tetragonal IrPt (space group P4/mmm, tetragonal)
functional: r2SCAN
remark: doubtful
average Fermi velocity: 4.347 10⁵ m/s

tetragonal Y2Rh5Al2Sn (space group P4/mbm, tetragonal)
functional: r2SCAN
resistivity–mean free path product along the worst axis: 160 ×10⁻¹⁶ Ω m²

tetragonal Ta5O8 (space group P4/m, tetragonal)
functional: r²SCAN+rVV10
calculated density: 9.82 g/cm³
decomposition energy ΔEd (compound minus competing phases): 70 meV atom⁻¹
cohesion energy: 7.62 eV/atom
density of states at the Fermi level: 0.30 per eV per atom

monoclinic C17H40N8O10 (space group C2, monoclinic)
functional: r²SCAN+SOC
valence-band spin splitting: 0.00 meV
conduction-band spin splitting Δc: 0.00 meV